According to LAK, SrPbSn2O6 [I-42m] has a volume of the conventional unit cell of 271.9 Å³, a number of formula units Z of 2 and a volume per atom of 13.60 Å³. At the PBEsol level, HfBa$_2$O$_4$ [I4/mmm, no. 139] (remark: doubtful: two programs disagree under PBEsol) shows a volume of the conventional unit cell of 228.0 Å³ and a number of formula units Z of 2. At the r²SCAN level, GaIr$_7$ [Fm$\bar{3}$m, no. 225] shows a volume of the conventional unit cell of 453.5 Å³ and a number of atoms in the cell of 32. According to PBE+D3(BJ), HfS$_2$ [P6$_3$mc, no. 186] (remark: doubtful) has a volume of the conventional unit cell of 131.0 Å³, a number of formula units Z of 2 and a volume per atom of 21.83 Å³. At the PET-MAD-S 1.6 (machine-learned potential) level, AlNaCs$_2$F$_6$ [Fm$\bar{3}$m, no. 225] shows a volume of the conventional unit cell (Z = 4) of 633.4 Å³. At the r²SCAN level, Al$_5$RhTi [P4/mmm, no. 123] shows a volume of the conventional unit cell (Z = 1) of 111.6 Å³. At the HSE06 level, Ag3POSe3 [Cm] shows a volume of the conventional unit cell of 375.3 Å³ and a number of formula units Z of 2. At the PBEsol level, Pd$_3$Mn [R$\bar{3}$m, no. 166] shows a volume of the conventional unit cell (hexagonal axes, Z = 3) of 171.6 Å³. At the r2SCAN+D3 level, B20 FeGe [P213] shows a volume of the conventional unit cell (Z = 4) of 100.7 Å³. At the r²SCAN level, Eu$_3$NaN [P6$_3$/mmc, no. 194] shows a volume of the conventional unit cell of 333.8 Å³ and a number of formula units Z of 2. At the r²SCAN level, AlLi$_6$Sb$_3$ [P2$_1$/m, no. 11] shows a volume of the conventional unit cell (Z = 2) of 431.0 Å³. According to PBEsol, NiCu$_4$Ru [Amm2, no. 38] has a volume of the conventional unit cell of 139.6 Å³ and a number of formula units Z of 2.